DFT-r2SCAN predicts that AlNb₃B₈ [P6/mmm] has an ε_2 at 3 eV excluding the intraband (Drude) term of 14 and an ε_2 at 5 eV excluding the intraband (Drude) term of 9.3. DFT-r2SCAN gives Cu₂Pt₅Mn [I4/mmm] an ε_2 at 0.5 eV excluding the intraband (Drude) term of 106, an ε_2 at 0.75 eV excluding the intraband (Drude) term of 72, an ε_2 at 1 eV excluding the intraband (Drude) term of 58, an ε_2 at 1.25 eV excluding the intraband (Drude) term of 47, an ε_2 at 1.5 eV excluding the intraband (Drude) term of 35 and an ε_2 at 2 eV excluding the intraband (Drude) term of 23. DFT-r2SCAN predicts that ZnZr₆O [P1̄] has an ε_2 at 3 eV excluding the intraband (Drude) term of 15 and an ε_2 at 5 eV excluding the intraband (Drude) term of 7.6. DFT-r2SCAN gives Cu₅Ge [R32] an ε_2 at 0.5 eV excluding the intraband (Drude) term of 103, an ε_2 at 0.75 eV excluding the intraband (Drude) term of 93, an ε_2 at 1 eV excluding the intraband (Drude) term of 51, an ε_2 at 1.25 eV excluding the intraband (Drude) term of 34, an ε_2 at 1.5 eV excluding the intraband (Drude) term of 22 and an ε_2 at 2 eV excluding the intraband (Drude) term of 12. DFT-r2SCAN gives Sn₃AuPd₅ [P6₃/mcm] an ε_2 at 0.5 eV excluding the intraband (Drude) term of 95, an ε_2 at 0.75 eV excluding the intraband (Drude) term of 50, an ε_2 at 1 eV excluding the intraband (Drude) term of 31, an ε_2 at 1.25 eV excluding the intraband (Drude) term of 22, an ε_2 at 1.5 eV excluding the intraband (Drude) term of 20 and an ε_2 at 2 eV excluding the intraband (Drude) term of 13. DFT-r2SCAN gives AuYGe [P6₃mc] an ε_2 at 3 eV excluding the intraband (Drude) term of 12 and an ε_2 at 5 eV excluding the intraband (Drude) term of 8.5. DFT-r2SCAN gives VW2Ru9 [P4/mmm] an ε_2 at 3 eV excluding the intraband (Drude) term of 30 and an ε_2 at 5 eV excluding the intraband (Drude) term of 10. DFT-r2SCAN predicts that ZnCoFe₂N [P4/mmm] has an ε_2 at 0.5 eV excluding the intraband (Drude) term of 32, an ε_2 at 0.75 eV excluding the intraband (Drude) term of 40, an ε_2 at 1 eV excluding the intraband (Drude) term of 29, an ε_2 at 1.25 eV excluding the intraband (Drude) term of 24, an ε_2 at 1.5 eV excluding the intraband (Drude) term of 16 and an ε_2 at 2 eV excluding the intraband (Drude) term of 17.